Calculated properties

- La₅Co₂Sb (I4/mcm, No. 140), 121Sb nuclear gamma resonance (NGR) spectrum: DFT (r2SCAN) Sb isomer shift relative to InSb 1.41 mm/s, Sb quadrupole coupling constant 0.43 mm/s, electric field gradient Vzz at Sb -0.99 ×10²¹ V/m², EFG asymmetry parameter η at the Sb site 0.93
- Bi₉Sb (Cm, No. 8), 121Sb nuclear gamma resonance (NGR) spectrum: r2SCAN+rVV10 Sb isomer shift relative to InSb -2.33 mm/s, Sb quadrupole coupling constant 2.74 mm/s, electric field gradient Vzz at Sb -6.24 ×10²¹ V/m², EFG asymmetry parameter η at the Sb site 0.52
- Sr₂FeSbO₆ (I4/m, No. 87), 121Sb nuclear gamma resonance (NGR) spectrum: DFT (r2SCAN) Sb isomer shift relative to InSb 8.14 mm/s, Sb quadrupole coupling constant -0.36 mm/s, electric field gradient Vzz at Sb 0.82 ×10²¹ V/m², EFG asymmetry parameter η at the Sb site 0.00
- ScPd₂Sb (Pmmn, No. 59), 121Sb nuclear gamma resonance (NGR) spectrum: DFT (r2SCAN) Sb isomer shift relative to InSb 1.97 mm/s, Sb quadrupole coupling constant 7.86 mm/s, electric field gradient Vzz at Sb -17.9 ×10²¹ V/m², EFG asymmetry parameter η at the Sb site 0.15